With rigid-ion Morse (force field), we obtain for ordered Mg0.75Zn0.25O [#221] a volume of the conventional unit cell of 75.28 Å³ and a number of atoms in the cell of 8.
With MACE-MPA-0+D3(BJ) (machine-learned potential), we obtain for BaSbO3 [R-3] a volume of the conventional unit cell (hexagonal axes) of 468.9 Å³, a number of formula units Z of 6 and a volume per atom of 15.63 Å³.
With PET-OMat-S (machine-learned potential), we obtain for Cu2PdSi [#139] a volume of the conventional unit cell (Z = 2) of 102.9 Å³ and a volume per atom of 12.86 Å³.
Calculations on Ga2AlN2As [Imm2] with DFT-PBEsol yield a volume of the conventional unit cell of 172.2 Å³ and a number of formula units Z of 2.
With DFT-r2SCAN, we obtain for CsBrF [#139] a volume of the conventional unit cell (12 atoms) of 370.4 Å³.
Calculations on Ga2Pt8V [#12] with DFT-r2SCAN yield a volume of the conventional unit cell (22 atoms) of 328.9 Å³.
With DFT-PBE, we obtain for ordered Mg0.25Zn0.75O [#121] a volume of the conventional unit cell (16 atoms) of 196.4 Å³.
With HISS, we obtain for Co2RhTi [#123] a volume of the conventional unit cell of 47.38 Å³ and a number of atoms in the cell of 4.
Calculations on Ag5Zn2Al5 [C2/m] with DFT-r2SCAN yield a volume of the conventional unit cell (Z = 2) of 385.9 Å³.
Calculations on Cd5SSeTe3 [#8] with SevenNet-0 (machine-learned potential) yield a volume of the conventional unit cell of 657.0 Å³, a number of formula units Z of 2 and a volume per atom of 32.85 Å³.
With WC, we obtain for Pd3Al [Pm-3m] a volume of the conventional unit cell of 57.38 Å³ and a number of atoms in the cell of 4.
With DFT-r2SCAN, we obtain for CaMgPt2P2 [P-3m1] a volume of the conventional unit cell (Z = 1) of 111.1 Å³.
With MACE-MPA-0 (machine-learned potential), we obtain for Ti4CaSrBa2O12 [#139] a volume of the conventional unit cell (40 atoms) of 502.1 Å³.
With DFT-r2SCAN, we obtain for Ga2Ag2Ba [#129] a volume of the conventional unit cell of 235.1 Å³ and a number of formula units Z of 2.
Calculations on UMn2Na2Se6 [#12] with r²SCAN+rVV10 yield a volume of the conventional unit cell of 534.8 Å³ and a number of atoms in the cell of 22.
With DFT-PBEsol, we obtain for Cd3SeTe2 [#71] a volume of the conventional unit cell of 306.6 Å³ and a number of atoms in the cell of 12.